Zr3PdZn2 (space group P4mm) by r²SCAN => bare conduction-electron plasma energy E_p 3.02 eV, minimum principal-axis bare plasma energy ħω_p,min 2.14 eV, ħω of the lowest plasmon 14.43 eV, solar-weighted absorptance of an optically thick sample 43 %, luminous transmittance T_lum for a 10 nm thin film 19 %, energy width ΔE of the hyperbolic window 0.00 eV
SrCaMg (space group I4mm) by r²SCAN => bare conduction-electron plasma energy E_p 4.25 eV, −Re(ε)/Im(ε) at a wavelength of 633 nm 1.6, solar-weighted absorptance of an optically thick sample 30 %, luminous transmittance T_lum for a 10 nm thin film 59 %, energy width ΔE of the hyperbolic window 0.00 eV
Zr2Ni4Al3 (space group Cmce) by r²SCAN => bare conduction-electron plasma energy E_p 2.66 eV, minimum principal-axis bare plasma energy ħω_p,min 2.54 eV, ħω of the lowest plasmon 16.46 eV, −Re(ε)/Im(ε) at a wavelength of 633 nm 0.16, solar-weighted absorptance of an optically thick sample 41 %, luminous transmittance T_lum for a 10 nm thin film 25 %
Sr2NiIr2 (space group Immm) by r²SCAN => bare conduction-electron plasma energy E_p 5.21 eV, minimum principal-axis bare plasma energy ħω_p,min 1.22 eV, ħω of the lowest plasmon 9.20 eV, −Re(ε)/Im(ε) at a wavelength of 633 nm 0.06, solar-weighted absorptance of an optically thick sample 47 %, luminous transmittance T_lum for a 10 nm thin film 34 %
La2IrSn (space group Cmcm) by r²SCAN => bare conduction-electron plasma energy E_p 3.43 eV, minimum principal-axis bare plasma energy ħω_p,min 1.97 eV, ħω of the lowest plasmon 12.43 eV, solar-weighted absorptance of an optically thick sample 48 %, luminous transmittance T_lum for a 10 nm thin film 34 %, energy width ΔE of the hyperbolic window 0.10 eV
Ca3RhAl3Si2 (space group P-62m) by r²SCAN => bare conduction-electron plasma energy E_p 3.74 eV, minimum principal-axis bare plasma energy ħω_p,min 2.86 eV, ħω of the lowest plasmon 13.85 eV, solar-weighted absorptance of an optically thick sample 49 %, luminous transmittance T_lum for a 10 nm thin film 27 %, energy width ΔE of the hyperbolic window 0.00 eV
YSc2Au2 (space group P4/mbm) by r²SCAN => bare conduction-electron plasma energy E_p 2.49 eV, minimum principal-axis bare plasma energy ħω_p,min 2.26 eV, ħω of the lowest plasmon 11.32 eV, −Re(ε)/Im(ε) at a wavelength of 633 nm 0.53, solar-weighted absorptance of an optically thick sample 39 %, luminous transmittance T_lum for a 10 nm thin film 35 %
ZrIr2Si2 (space group P4/nmm) by r²SCAN => bare conduction-electron plasma energy E_p 3.91 eV, minimum principal-axis bare plasma energy ħω_p,min 2.94 eV, ħω of the lowest plasmon 21.73 eV, solar-weighted absorptance of an optically thick sample 49 %, luminous transmittance T_lum for a 10 nm thin film 23 %, energy width ΔE of the hyperbolic window 0.00 eV